Computed values

Task: estimate the OFR2 result for rhombohedral Rh3Te4 (space group R-3m) (remark: doubtful: it includes the strain energy of another functional's geometry).
Answer: heat of formation -0.3 eV/atom

Task: estimate the r²SCAN result for triclinic Cu4NiSi2S7 (space group P1).
Answer: heat of formation -0.6 eV/atom

Task: estimate the GGA-PBEsol result for zeta-Fe2N-type W2C.
Answer: heat of formation -0.1 eV/atom
In the lab, W2C (hexagonal) shows a formation enthalpy of -26.4 kJ/mol (298 K).

Q: What does r²SCAN give for KBi2NbS6 (space group C2/m) (remark: doubtful: it includes the strain energy of another functional's geometry)?
A: The heat of formation is -0.8 eV/atom.

Q: What does r²SCAN give for tetragonal NbPd3Zn2 (space group P4/mmm)?
A: The heat of formation is -0.5 eV/atom.

Task: estimate the r²SCAN result for hexagonal KLiBeF4 (space group P6_3).
Answer: heat of formation -3.3 eV/atom

Q: What does r²SCAN give for cubic Ag3TaSe4 (space group P-43m)?
A: The heat of formation is -0.5 eV/atom.

Task: estimate the r²SCAN result for rhombohedral CaAu2Zn2Ga2 (space group R-3m).
Answer: heat of formation -0.4 eV/atom

Task: estimate the r²SCAN result for CoPtP (space group F-43m).
Answer: heat of formation -0.4 eV/atom

Q: What does r2SCAN+U give for Co10Ge3O16 (space group R-3m)?
A: The heat of formation is -1.5 eV/atom.

Q: What does HSE give for monoclinic Pb4(BO3)2(SO4) (space group P2_1/c)?
A: The heat of formation is -1.7 eV/atom.

Q: What does r²SCAN give for SrCa(O2)2 (space group P4/mmm)?
A: The heat of formation is -2.1 eV/atom.

Q: What does r²SCAN give for monoclinic Sr2Ag(PO4)2 (space group C2/m)?
A: The heat of formation is -2.6 eV/atom.

Task: estimate the GGA-PBEsol result for cubic Tl3VS4 (space group I-43m).
Answer: heat of formation -0.6 eV/atom

Q: What does r2SCAN+rVV10 give for γ-Bi2Sn2O7?
A: The heat of formation is -1.7 eV/atom.

Q: What does GGA-PBEsol give for Sn2Ge3Se2Te3 (space group R3m)?
A: The heat of formation is -0.2 eV/atom.

Q: What does r²SCAN give for tetragonal Zr4Co3In16 (space group P4/mmm)?
A: The heat of formation is -0.1 eV/atom.

Task: estimate the SOGGA result for tetragonal Sc4BiTe2Se (space group I4/mmm).
Answer: heat of formation -1.1 eV/atom

Q: What does r²SCAN give for monoclinic K2SiH2F4 (space group C2/m)?
A: The heat of formation is -2.4 eV/atom.

Q: What does r²SCAN give for monoclinic CoNiGa3 (space group P2/m)?
A: The heat of formation is -0.3 eV/atom.

Task: estimate the HSE result for trigonal LaAlTeO6 (space group P-31c).
Answer: heat of formation -2.4 eV/atom

Q: What does GGA-PBEsol give for trigonal WNb2S2Se4 (space group P3m1) (remark: doubtful: it includes the strain energy of another functional's geometry)?
A: The heat of formation is -0.7 eV/atom.

Task: estimate the r²SCAN result for inverse Heusler Fe2CoAl.
Answer: heat of formation -0.2 eV/atom

Q: What does RPA@r2SCAN give for orthorhombic ZnGeO3 (space group Amm2)?
A: The heat of formation is -1.8 eV/atom.

Q: What does r2SCAN+SOC give for triclinic Cd2SnPbGe2P2As2 (space group P1)?
A: The heat of formation is 0.0 eV/atom.

Q: What does r²SCAN give for tetragonal VMoRu (space group P4/nmm)?
A: The heat of formation is -0.1 eV/atom.

Task: estimate the r2SCAN+rVV10 result for hexagonal WMoSe2S2 (space group P-6m2).
Answer: heat of formation -0.8 eV/atom

Task: estimate the GGA-PBEsol result for monoclinic V6C3N2 (space group C2/m).
Answer: heat of formation -0.9 eV/atom

Q: What does LDA give for monoclinic Ga2Al3AsSb4 (space group Cm) (remark: doubtful: it includes the strain energy of another functional's geometry)?
A: The heat of formation is -0.2 eV/atom.

Q: What does r2SCAN+rVV10 give for orthorhombic Ra2NpS4 (space group Pbam)?
A: The heat of formation is -2.1 eV/atom.

Q: What does GGA-PBEsol give for HfPtNiSi2 (space group I-4m2)?
A: The heat of formation is -0.8 eV/atom.

Task: estimate the SevenNet-l3i5 (machine-learned potential) result for tetragonal Ti2FePtCo2Al2 (space group P-4m2).
Answer: heat of formation -0.7 eV/atom